formula; space group; system; functional; remark; result
Ba2BiO6Y; No. 12; -; r2SCAN meta-GGA; -; "density 7.00 g/cm³; energy above competing phases -92 meV/atom; cohesive energy 5.43 eV/atom"
CuSbF6 (cuprous hexafluoroantimonate); No. 225; -; r2SCAN + spin-orbit coupling; The undoped crystal's own electrons and holes change the coefficient by 10 μV/K or more up to 10²¹ per cm³ at 300 K, up to 10²¹ at 600 K and up to 10²¹ at 900 K, and the second set's often at heavier doping and lower temperature too. Those values, of which some even have their sign reversed, hang on the overlap, and on giving electrons and holes the same relaxation time. r2SCAN can close a real gap. HSE06 gives these bands a gap of 0.42 eV; "undoped Seebeck coefficient with scattering by density of states (300 K) -95 μV/K; undoped Seebeck coefficient with scattering by density of states (600 K) -77 μV/K; undoped Seebeck coefficient with scattering by density of states (900 K) -69 μV/K"
Ag4Ba5Mg; No. 123; -; r2SCAN meta-GGA; -; "field gradient Vzz (Mg) -0.12 ×10²¹ V/m²; field gradient's asymmetry (Mg) 0.00; quadrupole coupling size (Mg) 0.580 MHz; highest NQR line (Mg) 0.174 MHz"
full-Heusler Ru2SiTi; -; holes; HSE06 + spin-orbit coupling; -; "highest power factor over relaxation time (300 K) 5.5 ×10¹⁰ W/(m K² s); highest power factor over relaxation time (600 K) 16 ×10¹⁰ W/(m K² s); highest power factor over relaxation time (900 K) 30 ×10¹⁰ W/(m K² s)"
F5Hg5O2; No. 2; -; r2SCAN+rVV10; -; magnetic moment 0.0 μB/atom
Au3C6CoKN6; No. 149; -; DFT (PBEsol); doubtful: the run may have ended in a false, metastable or unconverged electronic or spin state; "density of states within about 0.4 eV of the Fermi level 0.167 states/eV per atom; spin polarisation near the Fermi level 98.47 %; largest spin moment on one atom 0.839 μB"
La6PtN4; Cmcm; -; r2SCAN meta-GGA; -; "electrons per atom (filled shells, La 5d) 1.7; band centre from the Fermi level (filled shells, La 5d) -2.37 eV; electrons per atom (filled shells, La 4f) 0.2; band centre from the Fermi level (filled shells, La 4f) -2.33 eV; electrons per atom (filled shells, Pt 5d) 8.9; band centre from the Fermi level (filled shells, Pt 5d) -3.48 eV"
Au2CoCuSn4; No. 156; -; HISS; -; calculated band gap 0.0 eV